Simulation summary

Calculations on Ca5In2As (I4/mcm) with r2SCAN meta-GGA yield a number of electrons per f.u. not assigned to any atom of 0.38.

Calculations on Zr3Au2Al intermetallic (Fd-3m) with r2SCAN meta-GGA yield a number of electrons per f.u. not assigned to any atom of 0.05.

With r2SCAN meta-GGA, we obtain for La5Sc4Sn4 intermetallic (I4/m) a number of electrons per f.u. not assigned to any atom of 0.69.

With r2SCAN meta-GGA, we obtain for Mg14NiZn intermetallic (P-6m2) a number of electrons per f.u. not assigned to any atom of 1.99.

With r2SCAN meta-GGA, we obtain for Ba6Si2O (P21/c) a number of electrons per f.u. not assigned to any atom of 0.53.

With r2SCAN meta-GGA, we obtain for the barium osmium nitride Ba3OsN3 (P63/m) a number of electrons per f.u. not assigned to any atom of 0.13.

With r2SCAN meta-GGA, we obtain for Zr3Cu2Zn intermetallic (Fd-3m) a number of electrons per f.u. not assigned to any atom of 0.09.

With r2SCAN meta-GGA, we obtain for Tm5Pt3 intermetallic (P63/mcm) a number of electrons per f.u. not assigned to any atom of 0.04.